Calculated properties

At the HSE06 level, ZnZrSn5O13 (zinc zirconium tin oxide) in C2/m shows a calculated least direct gap of 3.17 eV, a calculated band gap with spin-orbit coupling of 3.17 eV, a density of 6.47 g/cm³ and an energy above competing phases of 18 meV/atom.
According to HSE06, LiPdGaF6 (lithium palladium gallium fluoride) in P-31c has a calculated least direct gap of 4.39 eV.
According to HSE06, La3In2Ga3O12 (lanthanum indium gallium oxide) in Ia-3d has a calculated least direct gap of 4.57 eV, a calculated band gap with spin-orbit coupling of 4.56 eV, a density of 6.41 g/cm³ and an energy above competing phases of -34 meV/atom.
According to HSE06, NaLi2YSb2 (sodium lithium yttrium antimonide) in P-3m1 has a calculated least direct gap of 1.31 eV, a calculated band gap with spin-orbit coupling of 0.22 eV and a calculated least direct gap with spin-orbit coupling of 1.16 eV.
At the HSE06 level, C10H16O2 in P21 shows a calculated least direct gap of 6.18 eV and a calculated band gap with spin-orbit coupling of 6.18 eV.
According to HSE06, Hg3PI3 in Pm has a calculated least direct gap of 1.62 eV, a calculated band gap with spin-orbit coupling of 1.45 eV and a calculated least direct gap with spin-orbit coupling of 1.45 eV.
At the HSE06 level, Ba3LaInSe6 in R-3c shows a calculated least direct gap of 2.55 eV and a calculated band gap with spin-orbit coupling of 2.43 eV.
At the r2SCAN level, Cu3TaTeSe2S in Cm shows a calculated least direct gap of 2.10 eV and a calculated band gap with spin-orbit coupling of 1.54 eV.
According to HSE06, InSiS3 in P-31m has a calculated least direct gap of 2.91 eV.
According to HSE06, KCuUSe3 in Cmcm has a calculated least direct gap of 2.21 eV.
According to r2SCAN+U+rVV10, CdMnBr4 (cadmium manganese bromide) in R-3m has a calculated least direct gap of 3.27 eV.
At the HSE06 level, MgB10H8 in C2/c shows a calculated least direct gap of 5.02 eV.
At the HSE06 level, Mg(VO)2(PO4)2 in C2/m shows a calculated least direct gap of 3.90 eV.
According to HSE06, Li2CaCeBr8 (lithium calcium cerium bromide) in P-1 has a calculated least direct gap of 2.28 eV, a calculated band gap with spin-orbit coupling of 2.07 eV and a calculated least direct gap with spin-orbit coupling of 2.11 eV.
At the r2SCAN+rVV10 level, Cs2CaAg2(SCN)6·2H2O in P21/c shows a calculated least direct gap of 3.70 eV.
At the HSE06 level, cubic CsVF3 shows a calculated least direct gap of 5.01 eV.
According to HSE06, copper sulfate (CuSO4) in Pban has a calculated least direct gap of 3.45 eV.
At the GW (G0W0 from r2SCAN) level, CaIn2F8 (calcium indium fluoride) in C2/m shows a calculated least direct gap of 9.03 eV, a quasiparticle weight at valence top of 0.79, a quasiparticle weight at conduction bottom of 0.88, a calculated band gap with spin-orbit coupling of 9.02 eV and a calculated least direct gap with spin-orbit coupling of 9.02 eV.
According to HSE06, pyrochlore Sn2Ta2O7 has a calculated least direct gap of 2.43 eV.
At the HSE06 level, NiSn(SO4)2 in C2/m shows a calculated least direct gap of 5.07 eV and a calculated band gap with spin-orbit coupling of 4.99 eV.
At the HISS level, Na6Si3OS8 in P21/c (r2SCAN-optimized structure) shows a calculated least direct gap of 5.26 eV.
According to HSE06, CuCrW2O8 (copper chromium tungsten oxide) in C2/c has a calculated least direct gap of 1.76 eV and a calculated band gap with spin-orbit coupling of 1.62 eV.
According to HSE06, Mg3PuZr2N6 (magnesium plutonium zirconium nitride) in C2/m has a calculated least direct gap of 1.81 eV.
At the HSE06 level, Cs4RuO4 (cesium ruthenium oxide) in C2/m shows a calculated least direct gap of 2.10 eV.